Simulation summary

C11H11BrO2 (P-1) | r²SCAN+rVV10 | ΔE(VB1–VB2) 0.23 eV
Sr4Bi6Se13 (P21/m) | r²SCAN+rVV10 | ΔE(VB1–VB2) 0.08 eV